r2SCAN shifted to the HSE06 gap run on Ba3ZnON2 (space group P4/mmm, No. 123) finished: real part of the refractive index at 589 nm with the electric field perpendicular to c = 2.29, refractive index n_c at 589 nm = 2.63
PBEsol run on Mg2TaN3 (space group C2/c, No. 15) finished: ΔH_f = -1.18 eV atom⁻¹
r2SCAN+U run on Ca3Mn2Ir2O12 (space group P1, No. 1) finished: modulus of elasticity in shear = 75.4 GPa, Young's modulus = 192 GPa, Poisson's ratio = 0.27, ρ = 6.26 g/cc, modulus of hydrostatic compression = 139 GPa, elastic anisotropy (universal index) = 0.16
r2SCAN+rVV10 run on Hg2GaBr (space group P21/m, No. 11) finished: CIE L* = 78, redness (a*) = -5, yellowness (b*) = 3, C*_ab = 6
HSE06+SOC run on Tl3ScF6 (space group Fm-3m, No. 225), electrons finished: S (600 K, doping 1e+18 cm⁻³) = -683 μV K⁻¹, S (600 K, doping 1e+19 cm⁻³) = -485 μV K⁻¹, S (600 K, doping 1e+20 cm⁻³) = -289 μV K⁻¹, S (600 K, doping 1e+21 cm⁻³) = -106 μV K⁻¹
r²SCAN run on NaVTeO6 (space group P-31c, No. 163) finished: mean Bader charge on sodium atoms = 0.91 e, mean Bader charge on vanadium atoms = 2.38 e, mean Bader charge on tellurium atoms = 3.42 e, mean Bader charge on oxygen atoms = -1.12 e
HSE06 run on NiSbBO5 (space group C2/c, No. 15) finished: high-frequency relative permittivity = 3.75, refractive index (RI) = 1.94, Δn = 0.110, electronic zero-frequency reflectivity R(0) = 0.102, electronic polarizability = 9.11 Å³ per formula unit
r2SCAN+rVV10 run on Cu2InSnSe4 (space group I-42m, No. 121) finished: mean Bader charge on copper atoms = 0.42 e, mean Bader charge on indium atoms = 1.08 e, mean Bader charge on tin atoms = 1.00 e, mean Bader charge on selenium atoms = -0.73 e
r2SCAN+rVV10 run on EuBi3O4Cl3 (space group I4mm) finished: shortest Bi–O distance = 2.22 Å, shortest Eu–O distance = 2.43 Å, shortest Eu–Cl distance = 3.04 Å, shortest Bi–Cl distance = 3.07 Å
r2SCAN+rVV10 with HSE06 band edges run on C15 MgCu2 (111)/rhombohedral BaTiF6 (11-20) stack (remark: this method failed a lab check: a barrier's change between two metals on one substrate) finished: electron injection barrier = 0.50 eV, hole injection barrier = 6.14 eV
r2SCAN+rVV10 run on hexagonal WC (11-20)/hexagonal BaAgSb (0001) junction (remark: this method failed a lab check: work of separation) finished: W_sep = 1.04 J/m^2
r²SCAN run on Ba2PtGa5 (space group Cmcm) finished: DOS at E_F with SOC = 0.27 per eV per atom
r²SCAN run on Y3Ag2In4 (space group C2/m, No. 12) finished: atomic volume = 24.2 A^3/atom
r²SCAN run on Sc2Ni2Rh4C (space group I4/mmm, No. 139) finished: electron occupation of the 3d subshell per scandium atom = 1.8, normalized first moment of the occupied Sc 3d projected density of states about E_F = -2.59 eV, electron occupation of the 3d subshell per nickel atom = 8.7, normalized first moment of the occupied Ni 3d projected density of states about E_F = -1.95 eV, electron occupation of the 4d subshell per rhodium atom = 8.2, normalized first moment of the occupied Rh 4d projected density of states about E_F = -2.75 eV
r2SCAN+rVV10 run on SrPtBi2 (space group Cmmm, No. 65) finished: Sr 4d contribution to N(E_F) in states per eV per Sr atom = 0.096, Pt 5d contribution to N(E_F) in states per eV per Pt atom = 0.069, Bi 6s contribution to N(E_F) in states per eV per Bi atom = 0.024, Bi 6p contribution to N(E_F) in states per eV per Bi atom = 0.19
r²SCAN run on Sc8BiSb5 (space group I-4, No. 82) finished: Sc 3d contribution to N(E_F) in states per eV per Sc atom = 0.48, Bi 6s contribution to N(E_F) in states per eV per Bi atom = 0.003, Bi 6p contribution to N(E_F) in states per eV per Bi atom = 0.081, Sb 5s contribution to N(E_F) in states per eV per Sb atom = 0.003, Sb 5p contribution to N(E_F) in states per eV per Sb atom = 0.067